Calculations on Mg₂AsN₃ (Cmce, orthorhombic) with r²SCAN yield a volumetric mass density of 4.056 g/cc, a ⟨dNN⟩ of 1.867 Å, an a of 5.369 Å, a b-axis lattice constant of 10.03 Å, a lattice parameter c of 10.07 Å and a mean distance d_avg of the 4 nearest atoms from the As site of 1.782 Å.